Calculated properties

1. NaSn(HPO4)F (Pnma): r2SCAN+rVV10 ΔE_f -2.16 eV atom⁻¹
2. NaAg3S2 (Fd-3m): DFT (r2SCAN) theoretical smallest valence-to-conduction band separation at the same k-point 1.44 eV
3. I4/mmm In(101) on Fm-3m Co2FeSi(100): r2SCAN+rVV10 interface separation energy 3.05 J/m², minimum interfacial distance 2.58 Å, Φ(film) − Φ(substrate) -0.307 eV
4. Na2Pb3ThS6 (C2/m): r2SCAN+rVV10 S 3p orbital occupancy per atom 4.8, mean energy of the filled sulfur 3p states measured from the valence band edge -2.08 eV